At the r²SCAN level, LaPtIn (P-62m) shows a cell volume V (Z = 3) of 216.0 Å³.
According to HSE06, Cu2GaAlSe4 (I-42m) has a cell volume V of 351.9 Å³, a number of formula units Z of 2 and a volume per atom of 22.00 Å³.
According to PBE, monoclinic LiYO2 has a cell volume V (Z = 4) of 211.0 Å³.
According to r²SCAN, Mg2MnGa3 (Cmcm) has a cell volume V (24 atoms) of 406.1 Å³ and a volume per atom of 16.92 Å³.
At the SOGGA11 level, TaNb2Si3Ge3 (C2) shows a cell volume V of 286.2 Å³, a number of formula units Z of 2 and a volume per atom of 15.90 Å³.
According to r²SCAN+D3(BJ), NbMo2S3Se3 (Cm) has a cell volume V (Z = 2) of 352.1 Å³.
At the r²SCAN level, Rh5B4 (P63/mmc) shows a cell volume V (18 atoms) of 193.5 Å³.
At the HSE06 level, LuOs2Al2B (P4/mmm) shows a cell volume V of 93.50 Å³ and a number of formula units Z of 1.
At the r²SCAN level, LaY3Ag4 (P4/mmm) shows a cell volume V (8 atoms) of 197.8 Å³.
At the PET-MAD-S 1.6 (machine-learned potential) level, Cs2NaAsF6 (Fm-3m) shows a cell volume V of 695.6 Å³ and a number of formula units Z of 4.
According to r²SCAN, W5Sb4 (I4/m) has a cell volume V of 387.4 Å³ and a number of formula units Z of 2.
At the PET-OMat-S (machine-learned potential) level, TiCrAlC (P-3m1) shows a cell volume V of 100.3 Å³, a number of atoms in the cell of 8 and a volume per atom of 12.54 Å³.